Computed values

## ordered CdTe₀.₂₅Se₀.₇₅ (Pmm2), (0 1 0)-oriented surface
the study of adsorption in HSE06+D4 (starting from r2SCAN+rVV10's structures) results
CO adsorption energy (HSE06+D4): -0.37 eV